r2SCAN+U predicts that monoclinic Ba4ZrV3O12 (No. 5) has a m_e* of 2.60 m0.

SevenNet-0 (machine-learned potential) predicts that tetragonal Ag2MgSiO4 (No. 121) has a B_0 of 106 GPa.

r²SCAN gives rhombohedral SrAg2Au (No. 160) an occupation n_4d per Ag atom of 9.9, an occupied Ag 4d band centre relative to E_F of -4.77 eV, an occupation n_5d per Au atom of 9.8 and an occupied Au 5d band centre relative to E_F of -4.38 eV.

r²SCAN gives HfZrTiAl (I-4m2) a bulk modulus of elasticity of 94.7 GPa.

r2SCAN+rVV10 predicts that orthorhombic Sr11CaSb9 (No. 45) has a mean atoms-in-molecules (AIM) charge on Sr of 1.38 e, a mean atoms-in-molecules (AIM) charge on Ca of 1.34 e and a mean atoms-in-molecules (AIM) charge on Sb of -1.83 e.

PBEsol predicts that rhombohedral Li4NCl (No. 166) (biaxially strained by +0.5% in the (0001) plane) (remark: doubtful) has a hole effective mass (harmonic mean over directions) of 0.965 m0.

HSE06 gives V3Se4 (P-1) (+2.25% uniaxial strain along [100], other dimensions held) (remark: doubtful) a total magnetic moment per atom of 0.0 μB per atom.

r²SCAN gives SrCaZn10 (Pmmm) an elastic stiffness constant C11 of 157 GPa, an elastic stiffness constant C12 of 40.5 GPa, an elastic stiffness constant C13 of 37.2 GPa, an elastic stiffness constant C22 of 108 GPa, an elastic stiffness constant C23 of 45.7 GPa and an elastic stiffness constant C33 of 110 GPa.

r2SCAN+rVV10 gives monoclinic Cs2Rb3KCl6 (No. 12) an electron m* at 2° relative to the a–b plane normal of 0.44 m0 and an effective electron mass m*_e (⊥ to that direction) of 0.43 m0.

r²SCAN predicts that orthorhombic AgZnSb (No. 39) has a formation energy per atom of 0.0 eV atom⁻¹.

SevenNet-0 (machine-learned potential) predicts that MgGeP2 (I-42d) has a softest optical mode frequency at q = 0 (negative if unstable) of 103.4 cm⁻¹.

r²SCAN predicts that monoclinic Li2B12H12 (No. 14) has a hole mass 2° off the a-axis of 4.6 m0, a m_h* (∥ b) of 12 m0 and a m_h* (2° from c*) of 15 m0.